Simulation summary

orthorhombic AgCu$_{2}$O$_{7}$Sr$_{2}$Y (space group Ima2, orthorhombic) by DFT (r2SCAN) → computed E$_{g}$ 0.0 eV
tetragonal GaHf$_{4}$Rh (space group P4/mmm, tetragonal) by hybrid DFT (HSE06) → volume per atom 19 Å^3/atom
orthorhombic aluminum(III) oxide (space group Pna2$_{1}$, orthorhombic), CB electrons by HSE06 with spin–orbit coupling → (PF/τ)_max (600 K) 7.2 ×10¹⁰ W/(m K² s), (PF/τ)_max (900 K) 13 ×10¹⁰ W/(m K² s)
trigonal Al$_{3}$N$_{2}$P (space group P31m, trigonal) by PET-OMat-S (machine-learned potential) → compression modulus 135 GPa
tetragonal Ni$_{9}$Sn$_{2}$W (space group P4/mmm, tetragonal) by DFT (r2SCAN) → bandwidth of hyperbolic dispersion 0.00 eV, average interband contribution to Im(ε) in the 800–2500 nm range 54
HfZrAu8 (space group P4/m) by N12 (remark: doubtful) → mean density of states in a window of roughly ±0.2 eV centred on E$_{F}$ 0.364 states/eV per atom
(NH4)2NaVF6 (space group C2/m) by r²SCAN+U (remark: has imaginary modes; without LO-TO splitting) → highest-frequency Γ mode without LO–TO splitting 3516 1/cm
orthorhombic strontium scandate (space group Pnma, orthorhombic), N on the O site, Wyckoff 4c, x = 0.29, y = 0.25, z = 0.84 by r²SCAN with HSE06 band edges → charge-state transition level (−/0) referenced to the VBM 1.91 eV, charge-state transition level (−/0) under the CBM 3.24 eV
cubic Y2O3 (space group Ia-3), interstitial Au, in the growth that favours it most by r²SCAN with HSE06 band edges (remark: further charges may be stable) → formation energy at the VBM for charge state 0 5.68 eV
tetragonal AlHgInTe$_{4}$ (space group I$\bar{4}$, tetragonal) by HISS+SOC → electron effective mass m* 0.15 m0
glassy Hf$_{28.1}$Si$_{3.3}$Ta$_{1.7}$O$_{66.9}$ by r²SCAN+rVV10 (remark: a learned potential made the glass) → ρ 8.908 g/cm3, elastic modulus (E) 152.474 GPa, average cation CN 6.217, average bond length d$_{avg}$ 2.071 Å, energy of formation -3.613 eV per atom
orthorhombic osmium(IV) sulfide (space group Pnnm, orthorhombic), keeping the FeS$_{2}$ lattice by PBE0 → computed E$_{g}$ 1.8 eV; vs lab value: unstrained OsS2 (Pa-3): optical gap 2.0 eV (300 K, direct)
rhombohedral silver(I) hexafluoroarsenate (space group R$\bar{3}$, rhombohedral), valence-band holes by HSE06 with spin–orbit coupling (remark: The holes are so heavy that they may hop rather than move in bands, which the calculation assumes) → thermopower at 900 K for a doping level of 1e+18 cm⁻³ 901 μV/K, thermopower at 900 K for a doping level of 1e+19 cm⁻³ 702 μV/K, thermopower at 900 K for a doping level of 1e+20 cm⁻³ 504 μV/K, thermopower at 900 K for a doping level of 1e+21 cm⁻³ 303 μV/K
orthorhombic Nb$_{5}$Sb (space group Cmmm, orthorhombic) by DFT (r2SCAN) → niobium 4d occupation number per atom 4.3, occupied Nb 4d band centre relative to E$_{F}$ -1.88 eV, antimony 5s occupation number per atom 1.4, occupied Sb 5s band centre relative to E$_{F}$ -10.78 eV, antimony 5p occupation number per atom 3.4, occupied Sb 5p band centre relative to E$_{F}$ -4.27 eV
cubic GaRhSc$_{2}$ (space group Fm$\bar{3}$m, cubic) by DFT (r2SCAN) → scandium 3d occupation number per atom 1.8, occupied Sc 3d band centre relative to E$_{F}$ -2.19 eV, rhodium 4d occupation number per atom 8.4, occupied Rh 4d band centre relative to E$_{F}$ -2.71 eV, gallium 4s occupation number per atom 1.3, occupied Ga 4s band centre relative to E$_{F}$ -6.82 eV
trigonal HgMnO$_{6}$Te (space group P312, trigonal) by r²SCAN with spin–orbit coupling → MAE density 0.034 MJ/m³, E$_{MCA}$ 0.023 meV per magnetic atom, spin contribution to the magnetization 0.31 T
orthorhombic HgP$_{14}$Pb (space group Pnma, orthorhombic) by DFT (r2SCAN) → average Hg Bader charge 0.27 e, average Pb Bader charge 0.82 e, average P Bader charge -0.08 e
chalcopyrite CuAlS2 (space group I-42d), (211) surface by r²SCAN+rVV10 → surface energy σ 1.0 J m-2
Mg6AuAl2 (space group P-62m) by DFT (r2SCAN) → main component V$_{zz}$ of the EFG tensor at Al 2.46 ×10²¹ V/m², Al quadrupolar asymmetry parameter η$_{Q}$ 0.00, absolute value of the nuclear quadrupole coupling constant of aluminum 8.73 MHz, highest Al NQR frequency 2.62 MHz
cubic RhSn (space group P2$_{1}$3, cubic) by DFT (r2SCAN) → reflectivity for light of wavelength 450 nm 47 %, reflectivity for light of wavelength 550 nm 54 %, reflectivity for light of wavelength 633 nm 50 %, reflectivity for light of wavelength 650 nm 51 %
triclinic K$_{2}$Mo$_{6}$O$_{24}$SrTh$_{2}$ (space group P$\bar{1}$, triclinic) by r²SCAN shifted to the HSE06 gap → refractive index in the long-wavelength limit 2.12, electronic dielectric constant 4.52, index of refraction at 589 nm 2.19, static electronic birefringence 0.059, refractive-index anisotropy at 589 nm 0.068, Abbe value 22
non-crystalline Al₂O₃/P₂O₅-doped SiO₂ (5.5 mol% Al₂O₃ and 4.4 mol% P₂O₅) by r²SCAN+rVV10 (remark: a learned potential made the glass; this method failed its lab check; its conductivities tend to be low) → vibrational thermal conductivity at 600 K in the Allen–Feldman model 1.14 W/(m·K)
tetragonal aluminum orthoarsenate (space group I$\bar{4}$, tetragonal) by DFT (r2SCAN) → static ε$_{r}$ 4
Ti2Cu3 (space group Cmcm), +4.5% shear strain between [001] and [100] by DFT (r2SCAN) → mean density of states in a window of roughly ±0.2 eV centred on E$_{F}$ 0.522 states/eV per atom, spin polarisation in the vicinity of the Fermi level 17.94 %, largest atomic spin magnetic moment 0.584 μ_B, E(ε) − E(0) 5.288 meV per atom, σ$_{shear}$ 2.750 GPa
tetragonal Fe$_{4}$Ge$_{2}$Sc (space group P4$_{2}$/mnm, tetragonal) by DFT (r2SCAN) (remark: elastically unstable) → mass density 6.91 g/cm3
triclinic BBr$_{2}$C$_{9}$Cl$_{5}$F$_{2}$N$_{2}$ (space group P$\bar{1}$, triclinic) by DFT (r2SCAN) → E$_{g}$ (r2SCAN, no SOC) 1.62 eV
LaNi4 (space group R-3m) by DFT (r2SCAN) (remark: the magnetic order is undecided) → largest atomic magnetic moment 0.48 μ_B, saturation magnetisation μ_0M_s 0.17 T, absolute value of the spin polarization at E$_{F}$ 46 %, magnetic energy difference ΔE = E$_{other}$ − E$_{FM}$ (lowest-energy other order) 0.0 meV per magnetic atom
CsAg2BiS3 (space group P21/c) by r²SCAN+rVV10 → single-crystal elastic constant C11 63.2 GPa, single-crystal elastic constant C12 17.2 GPa, single-crystal elastic constant C13 22.9 GPa, single-crystal elastic constant C22 54.0 GPa, single-crystal elastic constant C23 23.5 GPa, single-crystal elastic constant C33 51.7 GPa
amorphous Co64Fe19B17 by DFT (r2SCAN) (remark: a learned potential made the glass) → ρ 8.203 g/cm3, average coordination number 12.375, average bond length d$_{avg}$ 2.441 Å, energy of formation 0.026 eV per atom
tetragonal Au$_{4}$Pd$_{4}$Ta (space group I4/mmm, tetragonal) by DFT (r2SCAN) → σ$_{abs}$/V for a small spherical nanoparticle in water at λ = 400–700 nm 12 μm²/μm³, σ$_{abs}$/V for a small spherical nanoparticle in water at λ = 700–1350 nm 3.3 μm²/μm³
C14H10ClP (space group P21) by r²SCAN+rVV10 → electron effective mass m* 2.90 m0
monoclinic Ge$_{3}$Se$_{3}$SnTe (space group Pm, monoclinic), biaxially strained by -2.4% in the (001) plane by r²SCAN+rVV10 (remark: without LO-TO splitting) → highest-frequency Γ mode without LO–TO splitting 224 1/cm